Computed values

[r2SCAN+U+rVV10] K₃Mn₂Br₈ (space group No. 166): density of states at the Fermi level = 0.57 per eV per atom
[SevenNet-l3i5 (machine-learned potential)] Nb₂Ti₃V₄ (space group No. 164) (remark: doubtful: it relaxed to a cell whose proportions differ from the given one's by over 8%): second-order elastic constant C44 = 31.00 GPa, polycrystalline Poisson's ratio ν (Hill average) = 0.417, polycrystalline longitudinal elastic wave velocity vl = 5.305 km/s, polycrystalline transverse sound velocity = 2.003 km/s, ΘD (elastic) = 270.8 K
[r²SCAN] Sr₃Ta₄O₁₂F₂ (space group No. 166): me* = 0.89 m0
[r²SCAN] amorphous Fe75B18W7 (remark: a learned potential made the glass): density ρ = 8.561 g cm⁻³, average atomic coordination = 12.23, mean bond length = 2.507 angstrom, energy of formation = 0.082 eV per atom
[r²SCAN] calcium magnesium metasilicate (space group No. 15): shear modulus G = 44.3 GPa, E-modulus = 114 GPa, Poisson ratio = 0.28, density ρ = 2.88 g cm⁻³, K = 73.2 GPa, universal anisotropy index A^U = 3.6 [experiment: shear modulus 67 GPa (pyroxene, 300 K), Young's modulus 160.3 GPa (diopside, isotropic mean value for mineral), Poisson's ratio 0.25 (diopside, isotropic Voigt-Reuss-Hill average from single-crystal elastic constants), density 3.27 g/cm³ (diopside), bulk modulus 114 GPa (diopside, 300 K)]
[GGA-PBEsol] silver(II) oxide (space group No. 131) (remark: doubtful): E_f = -0.12 eV per atom [experiment: Ag2O2 (P21/c): formation enthalpy -24.3 kJ/mol (single crystal, 298 K)]
[MACE-MPA-0 (machine-learned potential)] KHBr₂ (space group No. 140) (remark: without LO-TO splitting): maximum zone-center phonon frequency (no LO-TO splitting) = 709 cm⁻¹
[HISS] LaTi2Ga4, (100) film, about 14 Å thick (on the ordered crystal's own axes): computed bandgap = 0.00 eV
[HSE] substitutional N on the Si site at the C49-TiSi₂(021)/Si(110) interface, 1.19×10¹⁴ atoms/cm² (remark: another sort of site lies lower; a lone dopant may differ; an idealized interface; the same calculation in r2SCAN failed its lab check): ΦBn = 0.39 eV, SBH for holes = 0.76 eV
[r2SCAN+U shifted to the HSE06 gap] nickel titanate (space group No. 1): zero-frequency electronic refractive index = 2.26, electronic contribution to the dielectric constant = 5.12, real refractive index (589 nm) = 2.35, long-wavelength Δn = 0.092, birefringence Δn at 589 nm = 0.102, Vd = 19
[r²SCAN] MgRh2Ga (space group P63/mmc), (21-30) surface: E_vac − EF = 4.37 eV
[r²SCAN] Ba2Ge3O8 (space group P-3): volume per atom = 15.6 Å^3/atom
[r2SCAN+rVV10] C₁₆H₁₂Cl₂CoN₈ (space group No. 2): ratio of bulk modulus to shear modulus = 2.78, longitudinal sound velocity vL = 4.09 km/s, shear-wave speed cs = 2.02 km/s, vm = 2.26 km/s, Debye temp. = 303 K, minimum phonon thermal conductivity = 0.91 W/m-K
[r2SCAN+rVV10] NaBaSbSe3 (space group P21/c): energy above the ground-state hull = 0.0 meV atom⁻¹, E_coh = 3.68 eV per atom, density ρ = 4.77 g cm⁻³, E_form (SOC) = -1.300 eV per atom
[r²SCAN] Cu₃AgSb₄S₈ (space group No. 6): volume per atom = 21.6 Å^3/atom
[GGA-PBEsol] YGe₂NbO₈ (space group No. 119): E_f = -2.38 eV per atom